Computed values

formula; symmetry; method; result
BiF4; I4_1/amd; DFT-r2SCAN; "interband contribution to ε2 at 3 eV 0.47; interband contribution to ε2 at 5 eV 2.7"
TaRhPt3; C2/c; DFT-r2SCAN; "interband contribution to ε2 at 0.5 eV 122; interband contribution to ε2 at 0.75 eV 71; interband contribution to ε2 at 1 eV 47; interband contribution to ε2 at 1.25 eV 37; interband contribution to ε2 at 1.5 eV 32; interband contribution to ε2 at 2 eV 26"